Computed values

crystal & space group & method & remark & result \\
\hline
Hf2CSn & R3m & SevenNet-0 (machine-learned potential) & - & unit cell volume (hexagonal axes) 210.4 Å³; number of atoms in the cell 12 \\
ScMo2Si2 & P4/mbm & PBEsol & - & volume of the conventional unit cell 150.2 Å³; number of formula units Z 2 \\
Ga2CO & R-3m & PBE & - & unit cell volume (hexagonal axes) 128.0 Å³; number of formula units Z 3; volume per atom 10.67 Å³ \\
RbSrAcCl6 & P-31c & r2SCAN+rVV10 & - & unit cell volume 651.2 Å³; number of atoms in the cell 18 \\
tantalum carbide & P-62m & PBEsol & - & unit cell volume (Z = 3) 71.36 Å³ \\
cerium phosphate & P2_1/m & r2SCAN+U & - & unit-cell volume (12 atoms) 156.6 Å³ \\
In8Se & I4/mmm & r2SCAN & - & volume of the conventional unit cell (Z = 2) 476.4 Å³ \\
SiGeO4 & P1 & PBEsol & doubtful & volume of the unit cell (12 atoms) 216.3 Å³ \\
CdZn4SSe4 & I-4m2 & r2SCAN & - & unit cell volume 463.4 Å³; number of formula units Z 2 \\
GaAl4Sb5 & I-4m2 & HSE06 & - & unit cell volume 585.8 Å³; number of formula units Z 2; volume per atom 29.29 Å³ \\
YTaF8 & Pm-3m & r2SCAN+rVV10 & - & volume of the conventional unit cell (10 atoms) 121.0 Å³ \\
Mo2AsSb & P-6m2 & r2SCAN & - & unit cell volume 71.34 Å³; number of formula units Z 1 \\
fergusonite holmium tantalate & C2/c & r2SCAN & - & conventional cell volume (Z = 4) 289.9 Å³ \\
Cs2Na2CdP2 & R-3m & PBEsol & - & unit cell volume (hexagonal axes, Z = 3) 731.9 Å³ \\
C6H13Cl3CoN2 & P2_1 & r2SCAN+rVV10 & - & cell volume V (Z = 2) 497.5 Å³ \\
Mn2CuSn & Ama2 & PET-OMat-S (machine-learned potential) & - & cell volume 234.5 Å³; number of atoms in the cell 16 \\